Simulation summary

r2SCAN+U predicts that Sr3Cr2ZrO9 in C2 has a maximum sphere-projected spin moment of 1.64 μB. MACE-MPA-0 (machine-learned potential) predicts that hexagonal InCoS₂ in P6₃/mmc, hexagonal has a cell volume per atom of 19.3 Å³ per atom. r2SCAN+rVV10 gives Sr4PtI4 in C2/m a cell volume per atom of 38.8 Å³ per atom. GGA-PBEsol gives orthorhombic HfTi₂In in Pmmm, orthorhombic a cell volume per atom of 18.7 Å³ per atom. r²SCAN predicts that orthorhombic Cu₂Au₂Si in Fmm2, orthorhombic has an unscreened Drude plasma energy of 3.85 eV, a lowest of the three principal unscreened plasma energies of 3.34 eV, a lowest bulk plasmon energy of 13.03 eV, a total solar absorptance of an opaque surface of 42 %, a T_lum (film thickness 10 nm) of 17 % and a width of the energy range where the principal components of Re ε differ in sign of 0.00 eV. r²SCAN gives monoclinic NaGe(CO₃)(PO₄) in P2₁/m, monoclinic a ΔE_hull of 28 meV atom⁻¹, an atomization energy per atom of 5.20 eV atom⁻¹ and a mass per unit volume of 3.12 g/cm³. r²SCAN gives orthorhombic Co₃TiO₈ in Immm, orthorhombic a site magnetic moment (max.) of 0.63 μB, a μ0M of 0.32 T, an absolute value of the spin polarization at EF of 100 % and an energy gain of the FM state over the most stable alternative spin configuration of 27 meV per magnetic atom. r²SCAN gives monoclinic SrCaN in C2/m, monoclinic a plasma frequency of 2.7 eV, a square root of the mean-square Fermi velocity of 0.51 ×10⁶ m/s, a N(EF) for both spins of 0.28 per eV per atom, an electron-phonon coupling strength of 0.09, an electron-phonon coupling parameter for transport of 0.06 and a phonon energy at which the cumulative transport electron-phonon coupling reaches half its total of 23 meV. r²SCAN predicts that trigonal ordered Ba₀.₂₅Sr₀.₇₅Al₂ in P3m1, trigonal has a worst-axis ρ0λ of 23.7 ×10⁻¹⁶ Ω m². r²SCAN predicts that hexagonal La₃IrAl₃Ge₂ in P6̄2m, hexagonal has a shortest Ir–Al distance of 2.70 Å, a shortest Al–Ge distance of 2.97 Å and a shortest La–Ir distance of 3.01 Å. a learned potential predicts that amorphous Si78Al11Ta11 oxide has a ρ_mass of 2.756 g/cm³, an atomic density of 64.819 atoms/nm³ and an average cation coordination of 4.106. HSE06 with spin–orbit coupling gives the AlₓGa₁₋ₓN (x = 0.3125)/GaN heterojunction, strained to GaN (101̄0) (remark: this method failed a lab check: barrier for holes) a valence band offset Ev(Al₀.₃₁₂₅Ga₀.₆₈₇₅N) − Ev(GaN) of -0.173 eV. r²SCAN gives B2Ga2Al3Sb7 in R3m a mass per unit volume of 4.974 g/cm³, a nearest-neighbor distance averaged over all atoms of 2.503 Å, a unit-cell edge length a of 4.178 Å, a c lattice constant of 72.49 Å and an average distance from the Sb site to its first coordination shell of 2.561 Å. r²SCAN predicts that Ta5Co8 in R-3m has a theoretical band gap with SOC of 0.00 eV. r2SCAN+rVV10 gives rhombohedral PaOI₂ in R3m, rhombohedral a zz component of the O electric-field-gradient tensor in its principal axis system of -2.09 ×10²¹ V/m², an O-site field-gradient asymmetry parameter of 0.00, a magnitude of the O quadrupole coupling constant of 1.30 MHz and a highest O NQR frequency of 0.389 MHz. r2SCAN+rVV10 predicts that orthorhombic CsDyZnSe₃ in Cmcm, orthorhombic (remark: 4f levels left out) has a band-gap shift per unit pressure of -71.8 meV/GPa, a theoretical derivative of the band gap with respect to ln V of 2.02 eV, a theoretical dE_g^dir/d ln V of 0.27 eV and a bulk modulus of 28.2 GPa.